Mo₂V₆W in Fmmm | DFT (r2SCAN) | modulus of rigidity 73.8 GPa | elastic modulus (E) 199 GPa | Poisson ratio (ν) 0.35 | volumetric mass density 8.93 g cm⁻³ | bulk modulus −V(∂P/∂V) 225 GPa | elastic anisotropy index Aᵁ 0.31